DFT results

[DFT (r2SCAN)] Ba3Cu4Zn2 (C2/m): interband contribution to ε2 at 3 eV = 5.9, interband contribution to ε2 at 5 eV = 3.3
[r2SCAN + SOC] orthorhombic NiTiSi (remark: The undoped crystal's own electrons and holes change the coefficient by 10 μV/K or more up to 10²¹ per cm³ at 300 K, up to 10²¹ at 600 K and up to 10²¹ at 900 K, and the second set's often at heavier doping and lower temperature too. Those values, of which some even have their sign reversed, hang on the overlap, and on giving electrons and holes the same relaxation time. HSE06 gives these bands no gap): undoped electrical conductivity over relaxation time along the a axis at 300 K = 15 ×10¹⁸ per Ω m s, undoped electrical conductivity over relaxation time along the a axis at 600 K = 19 ×10¹⁸ per Ω m s, undoped electrical conductivity over relaxation time along the a axis at 900 K = 25 ×10¹⁸ per Ω m s, relaxation-time-normalized electrical conductivity of the undoped crystal parallel to the b axis at 300 K = 30 ×10¹⁸ per Ω m s, relaxation-time-normalized electrical conductivity of the undoped crystal parallel to the b axis at 600 K = 36 ×10¹⁸ per Ω m s, relaxation-time-normalized electrical conductivity of the undoped crystal parallel to the b axis at 900 K = 44 ×10¹⁸ per Ω m s
[r2SCAN+rVV10 and r2SCAN] ordered Sn₀.₂₅Ge₀.₇₅S (Pm, no. 6) (remark: signs depend on the cell's orientation): piezoelectric stress constant (e31) = 0.17 C/m2, piezoelectric stress constant (e32) = 0.20 C/m2, piezoelectric stress constant (e33) = 0.46 C/m2, piezoelectric stress constant (e35) = -0.02 C/m2
[r2SCAN+SOC] AgIr₂ (I4/mmm, no. 139): N(E) within ~0.2 eV of EF = 0.828 states/eV per atom, average vF = 3.422 10⁵ m/s
[PET-MAD-S 1.6 (machine-learned potential)] Nb5Ir4Zn (P4/mmm), V substituting for Nb (site 2 of 3), 1 in 20: energy of substitution = 0.2 eV
[DFT (r2SCAN)] Ca2Si (Fm-3m): vibrational free energy at 50 K = 32 meV per atom, vibrational free energy at 100 K = 29 meV per atom, vibrational free energy at 200 K = 13 meV per atom, vibrational free energy at 298 K = -15 meV per atom, vibrational free energy at 600 K = -143 meV per atom, vibrational free energy at 1000 K = -371 meV per atom
[DFT (r2SCAN)] Pr₄O₄Se₃ (Amm2, no. 38): maximum harvesting FOM (e31,f)²/(ε_0ε_r) = 16.1 GPa
[DFT (r2SCAN)] Cu9Zn2Ga (P4/mmm): K0 = 149 GPa
[hybrid DFT (HSE06)] Ba2USe2S2 (I4/mmm): calculated E_gap = 1.2 eV
[hybrid DFT (HSE06)] ordered Sc₀.₅In₀.₅N (P4/nmm, no. 129): ΔEf = -0.9 eV per atom
[DFT (r2SCAN)] Rh₂Ca₂Ge (Fdd2, no. 43): C44 = 27.2 GPa, C55 = 27.6 GPa, C66 = 32.8 GPa
[DFT (r2SCAN)] Al₆Ca₄O₁₂S (I-43m, no. 217): C11 = 126 GPa, C12 = 79.9 GPa, C44 = 38.7 GPa
[r2SCAN+rVV10 shifted to the HSE06 gap] Ag₃RbCs₂Sb₂ (R-3m, no. 166): calculated onset energy in excess of the band gap Eg = 0.42 eV, photon energy at which the direct absorption coefficient reaches 10 μm⁻¹ = 2.36 eV, direct-transition absorption coefficient α(589 nm) = 0.83 per μm, ideal solar cell efficiency for a 0.5 μm thick absorber with direct absorption only = 16.3 %
[optB86b-vdW] CrMnSe4 (P2/m), sheet, 2 layers: N(E) within ~0.2 eV of EF = 0.400 states/eV per atom, spin polarisation in the vicinity of the Fermi level = 68.05 %, largest single-site spin moment (m_max) = 2.958 μB
[r2SCAN+rVV10] C₂₂H₁₈Br₄O₄ (C2/m, no. 12): per-atom electron population of the occupied C(2p) states = 2.7, band center ε_2p − E_VBM of occupied C states = -5.48 eV, per-atom electron population of the occupied H(1s) states = 0.6, band center ε_1s − E_VBM of occupied H states = -5.69 eV, per-atom electron population of the occupied O(2p) states = 4.5, band center ε_2p − E_VBM of occupied O states = -4.94 eV
[hybrid DFT (HSE06)] MgGeP₂ (I-42d, no. 122), H interstitial defect: charge-state transition level (1−/1+) referenced to the VBM = 1.56 eV, charge-state transition level (1−/1+) under the CBM = 0.55 eV